- UVB4 (Cmmm), compare: structure: LDA V$_0$ (LDA) 9.52 Å3/atom, E$_{form}$ calculated within the LDA -0.633 eV atom⁻¹, LDA max. site moment 0.00 Bohr magnetons